Simulation summary

| Compound | Symmetry | Functional | Remark | Total magnetic moment per formula unit [μB] |
|---|---|---|---|---|
| Ir2Co3MnTa2 | Fmmm | r2SCAN meta-GGA | - | 5.45 |
| Mn5WTi4 | P4/mmm | DFT (PBEsol) | other calculations of this phase find no net moment | 1.49 |
| SrFe7O12 | Im-3 | DFT (PBEsol) | another spin order may be lower | 14.00 |
| Zr3Te4S | R-3m | r2SCAN+rVV10 | - | 0.00 |